Q: What does r²SCAN give for trigonal K3RuO5 (No. 152)?
A: The opposite-spin valence band edge below the VBM is 0.04 eV and the E_CBM(opposite spin) − E_CBM is 0.00 eV.

Q: What does r2SCAN+U give for CaW2O6 (C2/m)?
A: The opposite-spin valence band edge below the VBM is 2.19 eV and the E_CBM(opposite spin) − E_CBM is 0.64 eV.

Q: What does r²SCAN give for hexagonal Gd3AgSnS7 (No. 173)?
A: The opposite-spin valence band edge below the VBM is 0.03 eV and the E_CBM(opposite spin) − E_CBM is 0.02 eV.

Task: estimate the r²SCAN result for monoclinic europium(III) phosphate.
Answer: opposite-spin valence band edge below the VBM 0.18 eV and E_CBM(opposite spin) − E_CBM 3.98 eV